{"compound": "In₅GaP₅As", "space_group": "P3m1", "system": "+2% biaxial strain in the (11-20) plane", "method": "DFT (PBEsol)", "lowest optical phonon at the zone centre (negative if imaginary) [cm⁻¹]": 32.39}
{"compound": "AsTe₂", "space_group": "C2/m", "method": "r2SCAN+D3(BJ)", "lowest optical phonon at the zone centre (negative if imaginary) [cm⁻¹]": -63.35}
{"compound": "AgSnGaF₆", "space_group": "P3", "system": "+1.5% biaxial strain in the (0001) plane", "method": "DFT (PBEsol)", "lowest optical phonon at the zone centre (negative if imaginary) [cm⁻¹]": 68.18, "mean electronic relative permittivity": 3.187, "long-wavelength refractive index (mean over directions)": 1.785, "birefringence (extraordinary less ordinary index)": -0.103}
{"compound": "Hf₂PdO", "space_group": "Cmcm", "method": "SevenNet-l3i5 (machine-learned potential)", "lowest optical phonon at the zone centre (negative if imaginary) [cm⁻¹]": 34.91}
{"compound": "Al3InP3As", "space_group": "Pmm2", "method": "DFT (PBEsol)", "lowest optical phonon at the zone centre (negative if imaginary) [cm⁻¹]": 72.94, "mean electronic relative permittivity": 9.206, "long-wavelength refractive index (mean over directions)": 3.034}
{"compound": "BaScAuTe3", "space_group": "P21/m", "method": "DFT (PBEsol)", "lowest optical phonon at the zone centre (negative if imaginary) [cm⁻¹]": 22.14}
{"compound": "Hf₂TaNbGe₂", "space_group": "Immm", "system": "+4.5% shear strain between [001] and [010]", "method": "PET-OMAD-S (machine-learned potential)", "lowest optical phonon at the zone centre (negative if imaginary) [cm⁻¹]": 84.69}
{"compound": "V3B4", "space_group": "Immm", "method": "HSE06 hybrid DFT", "lowest optical phonon at the zone centre (negative if imaginary) [cm⁻¹]": 240.9}
{"compound": "zinc monoxide", "space_group": "R3m", "method": "r2SCAN meta-GGA", "lowest optical phonon at the zone centre (negative if imaginary) [cm⁻¹]": 67.16}
{"compound": "Pt₈Pd", "space_group": "I4/mmm", "method": "DFT (PBEsol)", "lowest optical phonon at the zone centre (negative if imaginary) [cm⁻¹]": 104.8}
{"compound": "Al2AsBi", "space_group": "I-42d", "method": "DFT (PBEsol)", "lowest optical phonon at the zone centre (negative if imaginary) [cm⁻¹]": 52.48}
{"compound": "Na₃InP₂", "space_group": "Ibam", "method": "MACE-MPA-0 (machine-learned potential)", "lowest optical phonon at the zone centre (negative if imaginary) [cm⁻¹]": -35.41}
{"compound": "Sr2Ag3In", "space_group": "Cm", "system": "at 1 GPa", "method": "DFT (PBEsol)", "lowest optical phonon at the zone centre (negative if imaginary) [cm⁻¹]": 63.13}
{"compound": "GeSiC₂", "space_group": "P6̄m2", "method": "r2SCAN+D3(BJ)", "lowest optical phonon at the zone centre (negative if imaginary) [cm⁻¹]": 38.93, "mean lattice thermal conductivity at 300 K [W/(m K)]": 57.23, "lattice thermal conductivity across the c axis at 300 K [W/(m K)]": 84.78, "mean lattice thermal conductivity at 300 K with a single isotope of each element [W/(m K)]": 60.20}
{"compound": "CaCdZnO₃", "space_group": "P2₁/m", "method": "PET-OMAD-S (machine-learned potential)", "lowest optical phonon at the zone centre (negative if imaginary) [cm⁻¹]": 89.78, "mean lattice thermal conductivity at 300 K [W/(m K)]": 2.309, "mean lattice thermal conductivity at 300 K with a single isotope of each element [W/(m K)]": 2.317}
{"compound": "rhombohedral elemental bismuth", "space_group": "R3̄m", "system": "-0.8% biaxial strain in the (11-20) plane", "method": "HSE06 hybrid DFT", "lowest optical phonon at the zone centre (negative if imaginary) [cm⁻¹]": 91.06}